Computed values

With r²SCAN+rVV10, we obtain for rhombohedral SrHfZn3 in R-3m a formation energy of -0.26 eV/atom. Calculations on the monoclinic YMg5Al9C10(010) surface in Cm with r2SCAN yield a surface energy of 2.27 J/m2. Calculations on InAs0.875Sb0.125/AlSb on AlAs0.25Sb0.75(001) with HSE06 with spin–orbit coupling yield an electron barrier from the first layer into the second of 1.28 eV, a hole barrier from the first layer into the second of -0.0776 eV, a calculated first layer's gap of 0.138 eV and a calculated second layer's gap of 1.34 eV. Calculations on orthorhombic NiPd14Au in Amm2 with r2SCAN yield a states at the Fermi level per eV per atom of its element (Ni 3d) of 0.99, a states at the Fermi level per eV per atom of its element (Pd 4d) of 1.05 and a states at the Fermi level per eV per atom of its element (Au 5d) of 0.30.